DFT (r2SCAN) run on Hf3RuN [Cmcm, orthorhombic], 99Ru nuclear gamma resonance (NGR) spectrum finished: Ru Mössbauer shift δ (w.r.t. Ru metal) = 0.14 mm/s, Ru quadrupole coupling constant = 0.60 mm/s, main component V_zz of the EFG tensor at Ru = 7.74 ×10²¹ V/m², EFG asymmetry parameter η at the Ru site = 0.69